Calculated properties

compound; space group; measured; method; result
HgPbBr₄; C2/m; -; rev-vdW-DF2; "mass density 6.16 g/cm^3; energy relative to competing phases 35 meV/atom"
FeScP; Pnma; -; r2SCAN+rVV10; "mass density 5.09 g/cm^3; energy relative to competing phases 53 meV/atom; cohesive energy (E_coh) 5.31 eV per atom; electronic density of states at the Fermi level N(EF) 0.19 per eV per atom"
TlRh₃B₂; R3̄m; -; r2SCAN+rVV10; "mass density 11.07 g/cm^3; energy relative to competing phases 34 meV/atom; cohesive energy (E_coh) 5.69 eV per atom; electronic density of states at the Fermi level N(EF) 0.55 per eV per atom"
Ti3ReB6; Amm2; -; r²SCAN; "mass density 7.22 g/cm^3; energy relative to competing phases 50 meV/atom; cohesive energy (E_coh) 6.83 eV per atom; electronic density of states at the Fermi level N(EF) 0.30 per eV per atom"
VTaTh₂N₆; P2₁/c; -; r²SCAN; "mass density 10.49 g/cm^3; energy relative to competing phases 47 meV/atom; cohesive energy (E_coh) 6.88 eV per atom"
AgP2O6; P21/c; -; r²SCAN; "mass density 3.47 g/cm^3; energy relative to competing phases -28 meV/atom; cohesive energy (E_coh) 4.77 eV per atom"
columbite-type SnO₂; -; "SnO2 (P42/mnm): cohesive energy = 1381.1 kJ/mol (enthalpy of atomisation at 298.15 K); SnO2 (cassiterite, P42/mnm): density = 6.99 g/cm³ (pure material)"; r2SCAN+rVV10; "mass density 7.08 g/cm^3; energy relative to competing phases 14 meV/atom; cohesive energy (E_coh) 4.99 eV per atom"
Ga₂NiYb; Cmcm; -; r²SCAN; "mass density 8.99 g/cm^3; energy relative to competing phases -12 meV/atom; cohesive energy (E_coh) 3.69 eV per atom; electronic density of states at the Fermi level N(EF) 0.91 per eV per atom"
BaCaCO₃F₂; P6₃/mmc; -; r²SCAN; "mass density 4.25 g/cm^3; energy relative to competing phases 37 meV/atom; cohesive energy (E_coh) 5.84 eV per atom"
norbergite (Mg₃SiO₄F₂); -; density = 3.199 g/cm³ (norbergite, X-ray density, X-ray cell volume); r²SCAN; "mass density 3.21 g/cm^3; energy relative to competing phases -5 meV/atom; cohesive energy (E_coh) 5.61 eV per atom"
WVN; P4/nmm; -; GGA-PBEsol; "mass density 12.67 g/cm^3; nearest-neighbor distance averaged over all atoms 2.091 Å; unit cell dimension a 2.969 Å; unit-cell parameter c 7.399 Å; mean bond length between the W site and its 5 nearest neighbours 2.161 Å"
Rb₃I₂; R3̄m; -; r2SCAN+rVV10; "mass density 2.90 g/cm^3; energy relative to competing phases 36 meV/atom; cohesive energy (E_coh) 2.41 eV per atom; electronic density of states at the Fermi level N(EF) 0.20 per eV per atom"
BeNaAs; P6̄m2; BeNaAs (Ni2In type, P63/mmc): density = 3.16 g/cm³ (directly measured density); r2SCAN+rVV10; "mass density 3.15 g/cm^3; cohesive energy (E_coh) 3.19 eV per atom"
ThBrCl; P-3m1; -; r2SCAN+rVV10; "mass density 6.63 g/cm^3; energy relative to competing phases 46 meV/atom; cohesive energy (E_coh) 4.91 eV per atom"
Pd₃Ba₂O₄Br₂; I4/mmm; -; r²SCAN; "mass density 5.58 g/cm^3; energy relative to competing phases 137 meV/atom; cohesive energy (E_coh) 4.21 eV per atom; electronic density of states at the Fermi level N(EF) 0.35 per eV per atom"
LuCl₂F; Immm; -; optB86b-vdW; "mass density 4.60 g/cm^3; energy relative to competing phases 20 meV/atom"
GdKCs₂Cl₆; P2₁/c; -; GGA-PBE; "mass density 3.05 g/cm^3; energy relative to competing phases -10 meV/atom; cohesive energy (E_coh) 3.67 eV per atom"
FeHfAs; Pnma; -; r²SCAN; "mass density 11.04 g/cm^3; cohesive energy (E_coh) 5.30 eV per atom; electronic density of states at the Fermi level N(EF) 0.392 per eV per atom"
V₂O₅; Cc; "V2O5 (Pmmn): cohesive energy = 5.68 eV per atom (atomization enthalpy at 298 K, from measured heats, thermochemical cycle); V2O5 (rhombic, Pmmn): density = 3.357 g/cm³ (291 K)"; r2SCAN+rVV10; "mass density 3.37 g/cm^3; cohesive energy (E_coh) 5.93 eV per atom"
InIBr; C2/c; -; r2SCAN+rVV10; "mass density 4.64 g/cm^3; energy relative to competing phases 39 meV/atom; cohesive energy (E_coh) 2.58 eV per atom"
FeAgRb₂Cl₆; I4/m; -; r2SCAN+rVV10; "mass density 3.57 g/cm^3; energy relative to competing phases -27 meV/atom; cohesive energy (E_coh) 3.35 eV per atom"
LiSc3Mg3Ga2; P-62m; -; GGA-PBE; "mass density 3.20 g/cm^3; energy relative to competing phases 53 meV/atom; cohesive energy (E_coh) 2.92 eV per atom; electronic density of states at the Fermi level N(EF) 0.63 per eV per atom"
In₂MgLi; F4̄3m; -; GGA-PBEsol; "mass density 4.93 g/cm^3; electronic density of states at the Fermi level N(EF) 0.49 per eV per atom"
VIrF₆; R3̄; -; r2SCAN+U; mass density 6.06 g/cm^3
GaYBa₂Te₅; Cmc2₁; -; r²SCAN; "mass density 5.44 g/cm^3; energy relative to competing phases 7 meV/atom; cohesive energy (E_coh) 4.04 eV per atom"
V₂Se₂S; C2/m; -; r²SCAN; "mass density 5.17 g/cm^3; energy relative to competing phases 56 meV/atom; cohesive energy (E_coh) 4.51 eV per atom; electronic density of states at the Fermi level N(EF) 0.56 per eV per atom"
α-SnO; -; density = 6.45 g/cm³ (tP4), cohesive energy = 837.1 kJ/mol, or 4.338 eV per atom (enthalpy of atomisation at 298.15 K); r2SCAN+rVV10; "mass density 6.52 g/cm^3; cohesive energy (E_coh) 4.58 eV per atom; electronic density of states at the Fermi level N(EF) 0.018 per eV per atom"
Ga₃P₂Sb; P3m1; -; GGA-PBE; "mass density 4.576 g/cm^3; nearest-neighbor distance averaged over all atoms 2.428 Å; unit cell dimension a 4.060 Å; unit-cell parameter c 9.986 Å; mean bond length between the P site and its 4 nearest neighbours 2.438 Å"
CdTe; P4/nbm; "CdTe (sphalerite, F-43m): density = 5.8569 g/cm³ (298 K, X-ray density); CdTe (β, F-43m): cohesive energy = 2.08 eV per atom (298 K)"; GGA-PBE; "mass density 4.78 g/cm^3; energy relative to competing phases 150 meV/atom; cohesive energy (E_coh) 1.89 eV per atom"
Fe₂AgCl₈; C2/m; -; r2SCAN+U; "mass density 2.56 g/cm^3; energy relative to competing phases 19 meV/atom"
PtRbF₃; Pm3̄m; -; r²SCAN; "mass density 6.71 g/cm^3; energy relative to competing phases 336 meV/atom; cohesive energy (E_coh) 3.63 eV per atom"
InKPo₂; I4/mcm; -; GGA-PBE; "mass density 6.16 g/cm^3; cohesive energy (E_coh) 2.54 eV per atom"